Simulation summary

| crystal | symmetry | system | method | binding energy of a single interstitial Ag atom [eV] | excess volume of the cell with one added Ag atom over the pristine cell [Å^3] | change in total magnetic moment of the cell on adding one Ag atom [μ_B] |
|---|---|---|---|---|---|---|
| Mg30SnTe32 (magnesium tin telluride) | P-43m, No. 215 | Ag_i center | r²SCAN+rVV10 | 1.00 | 24.6 | 1 |